With r²SCAN, we obtain for Ti2Ru5B4 (space group Pbam) a (ρλ)_max (worst transport axis) of 41.7 ×10⁻¹⁶ Ω m².
With r²SCAN+rVV10, we obtain for BaLa5Se6 (space group C2/m) a n(Ba 5p) per atom summed over filled states of 5.9, a DOS-weighted average of E − E_F over occupied Ba 5p states of -14.02 eV, a n(La 5d) per atom summed over filled states of 2.1, a n(La 4f) per atom summed over filled states of 0.2, a DOS-weighted average of E − E_F over occupied La 4f states of -2.37 eV and a n(Se 4p) per atom summed over filled states of 4.6.
Calculations on Cmc21 SrBi2Ta2O9(110) on I-42d ZnGeAs2(101), fit 3 with r²SCAN+rVV10 yield a work per unit area to separate the interface into two free surfaces of 1.02 J m-2, a shortest nearest-neighbour distance across the interface of 1.86 Å and a dipole-induced potential shift at the interface of -1.11 eV.
Calculations on Ni3AuCu2Sn2 (space group Amm2) (uniaxial strain ε = +2% along [001]) with GGA-PBEsol yield a volume per atom of 14 Å3/atom.
Calculations on hexagonal Co(10-11)/CdSnAs2(110) with r²SCAN+rVV10 yield a shortest nearest-neighbour distance across the interface of 2.40 Å and a dipole-induced potential shift at the interface of 0.534 eV.
With r²SCAN, we obtain for CoIn8 (space group P-62m) a volume per atom of 23 Å3/atom.
With HSE06 + SOC, we obtain for BiMgO3 (space group Pnma) a σ_c/τ (undoped, 300 K) of 3.6 ×10¹⁸ per Ω m s, a σ_c/τ (undoped, 600 K) of 6.8 ×10¹⁸ per Ω m s and a σ_c/τ (undoped, 900 K) of 11 ×10¹⁸ per Ω m s.
With GGA-PBEsol, we obtain for Ca2SnGeSe4 (space group P2/m) (-1.5% biaxial strain in the (001) plane) a minimum optical phonon frequency ω_min at the Γ point (imaginary modes negative) of 48.80 cm^-1.
Calculations on TaNbIr (space group Cmmm) with r²SCAN yield a D_calc of 15.52 g/cm³, an energy relative to competing phases of -21 meV atom⁻¹, an atomization energy per atom of 7.75 eV/atom and a density of states at the Fermi level of 0.70 per eV per atom.
With r²SCAN, we obtain for SrIn2Ga (space group Amm2) a λ_dip (reflectance) of 740 nm and a reflectivity at the dip wavelength of 59 %.
Calculations on Ti5Ga3 (space group P6_3/mcm) with r²SCAN yield a u_rms,∥c(Ti, 298 K) of 0.074 Å, a Ti RMS displacement ⊥ c at 298 K of 0.076 Å, a u_rms,∥c(Ga, 298 K) of 0.089 Å and a Ga RMS displacement ⊥ c at 298 K of 0.069 Å.
Calculations on EuPtGe3 (space group I4mm) with r²SCAN yield a √⟨u²⟩ per Cartesian component for Eu at 0 K of 0.039 Å, a √⟨u²⟩ per Cartesian component for Pt at 0 K of 0.032 Å and a √⟨u²⟩ per Cartesian component for Ge at 0 K of 0.043 Å.
Calculations on Nb3B2(100)/Ag2BaSnS4(001) with r²SCAN+rVV10 yield a shortest nearest-neighbour distance across the interface of 1.92 Å and a dipole-induced potential shift at the interface of -0.660 eV.
With r²SCAN+rVV10, we obtain for Rb3CeAc2S6 (space group C2/m) a ⟨V_Bader⟩(Rb) of 28.9 Å3, a ⟨V_Bader⟩(Ce) of 21.0 Å3, a ⟨V_Bader⟩(Ac) of 25.2 Å3 and a ⟨V_Bader⟩(S) of 36.7 Å3.
Calculations on K2NaCrO4 (space group I-4) with r²SCAN + SOC yield a Cr orbital magnetic moment (spin quantization axis along c) of -0.002 Bohr magnetons and a m_orb(Cr) for M ∥ [0.90 1 0] of -0.018 Bohr magnetons.
Calculations on SrPdAsO6 (space group P312) with r²SCAN (remark: metallic, and in good metals electrons carry most of the heat) yield a K/μ of 2.40, a longitudinal wave velocity of 5.86 km/s, a transverse speed of sound of 3.03 km/s, a mean sound speed of 3.40 km/s, a T_Debye of 428 K and a minimum lattice thermal conductivity of 1.2 W m⁻¹ K⁻¹.
With r²SCAN+rVV10 and r²SCAN, we obtain for TeSe (space group P1) a position of the strongest Raman peak of 165 cm^-1, a % of total integrated Raman intensity in the dominant peak of 25, a scattering efficiency per unit path length and solid angle of the strongest Raman peak of 220000 ×10⁻⁹ per cm per sr, a total Raman scattering efficiency S of 870000 ×10⁻⁹ per cm per sr and an average high-frequency dielectric constant ε_∞ of 18.39.
Calculations on Cs3KIn2Cl6 (space group C2/m) with r²SCAN+rVV10 yield a NN K–Cl separation of 3.14 Å, a NN In–Cl separation of 3.20 Å and a NN Cs–Cl separation of 3.41 Å.
Calculations on an O_i center in MgZn7O8 (space group P3m1) with r²SCAN with HSE06 band edges (remark: further charges may be stable) yield a full width at half maximum of the emission band at 300 K for electron capture at charge +1 of 0.39 eV.
With r²SCAN, we obtain for Y7Rh2Se2 (space group Imm2) a ⟨V_Bader⟩(Y) of 19.6 Å3, a ⟨V_Bader⟩(Rh) of 37.5 Å3 and a ⟨V_Bader⟩(Se) of 32.4 Å3.
Calculations on BaSrMgTeO6 (space group F-43m) with r²SCAN yield an elastic stiffness C11 of 221 GPa, an elastic stiffness C12 of 85.2 GPa and an elastic stiffness C44 of 101 GPa.
Calculations on Ag5BrI4 (space group I4/mmm) with PET-MAD-S 1.6 (machine-learned potential) (remark: without LO-TO splitting) yield a highest Γ-point phonon frequency of 127 cm^-1.
With r²SCAN, we obtain for BaAuSn3 (space group I4mm) a density of states at the Fermi energy of 0.23 per eV per atom.
Calculations on the (10-11) facet of CaAs2O6 (space group P-31m) (terminated by O over O and As, from the bulk band edges) with r²SCAN yield a surface EA of 3.8 eV.